Computed values

CsRbNaBi in P63mc by r2SCAN+rVV10 → 6p-projected electron count per Bi site in the occupied bands 4.7, centre of gravity of the occupied Bi 6p states with respect to the top of the valence band -0.44 eV
C₁₄H₁₅N₃OS₂ in P1̄ by r2SCAN+rVV10 → 2p-projected electron count per C site in the occupied bands 2.7, centre of gravity of the occupied C 2p states with respect to the top of the valence band -5.26 eV, 1s-projected electron count per H site in the occupied bands 0.7, centre of gravity of the occupied H 1s states with respect to the top of the valence band -5.69 eV, 2p-projected electron count per O site in the occupied bands 4.6, centre of gravity of the occupied O 2p states with respect to the top of the valence band -3.39 eV
TlLuS₂ in P6₃/mmc by r2SCAN+rVV10 → 6s-projected electron count per Tl site in the occupied bands 1.9, centre of gravity of the occupied Tl 6s states with respect to the top of the valence band -4.71 eV, 6p-projected electron count per Tl site in the occupied bands 0.9, 5d-projected electron count per Lu site in the occupied bands 1.9, 4f-projected electron count per Lu site in the occupied bands 14, centre of gravity of the occupied Lu 4f states with respect to the top of the valence band -4.51 eV
La2YGaN in P4/mmm by DFT (r2SCAN) → 4s-projected electron count per Ga site in the occupied bands 1.2, centroid of the occupied Ga 4s PDOS (E_F = 0) -5.72 eV, 4p-projected electron count per Ga site in the occupied bands 2.3, centroid of the occupied Ga 4p PDOS (E_F = 0) -1.29 eV, 2p-projected electron count per N site in the occupied bands 4.0, centroid of the occupied N 2p PDOS (E_F = 0) -3.40 eV
Ir₂InSi in P2/m by DFT (r2SCAN) → 5d-projected electron count per Ir site in the occupied bands 8.1, centroid of the occupied Ir 5d PDOS (E_F = 0) -3.45 eV, 5s-projected electron count per In site in the occupied bands 1.0, centroid of the occupied In 5s PDOS (E_F = 0) -6.98 eV, 5p-projected electron count per In site in the occupied bands 2.1, centroid of the occupied In 5p PDOS (E_F = 0) -4.56 eV
C₃H₅N₃O₈ in Cmc2₁ by r2SCAN+rVV10 → 2p-projected electron count per C site in the occupied bands 2.8, centre of gravity of the occupied C 2p states with respect to the top of the valence band -4.62 eV, 1s-projected electron count per H site in the occupied bands 0.7, centre of gravity of the occupied H 1s states with respect to the top of the valence band -4.56 eV, 2p-projected electron count per O site in the occupied bands 4.3, centre of gravity of the occupied O 2p states with respect to the top of the valence band -2.90 eV
LaRh₂GaP in P4/nmm by DFT (r2SCAN) → 4s-projected electron count per Ga site in the occupied bands 1.1, centroid of the occupied Ga 4s PDOS (E_F = 0) -6.69 eV, 4p-projected electron count per Ga site in the occupied bands 2.0, centroid of the occupied Ga 4p PDOS (E_F = 0) -3.19 eV, 3p-projected electron count per P site in the occupied bands 3.5, centroid of the occupied P 3p PDOS (E_F = 0) -4.75 eV
ZnFeSnF₆ in C2 by r2SCAN+U → 5p-projected electron count per Sn site in the occupied bands 0.7, centre of gravity of the occupied Sn 5p states with respect to the top of the valence band -5.61 eV, 2p-projected electron count per F site in the occupied bands 5.7, centre of gravity of the occupied F 2p states with respect to the top of the valence band -5.24 eV